## Ca₂RhSbO₆ (P2₁/c, no. 14)
r2SCAN meta-GGA results
phonon cut-off frequency ν_max: 708 1/cm
maximum ω_LO(Γ): 701 1/cm
average phonon frequency ⟨ω⟩: 352 1/cm
Debye temperature from the mean lattice vibrational frequency: 676 K
largest phonon DOS gap: 25 1/cm
zero-point energy (ZPE): 65.5 meV per atom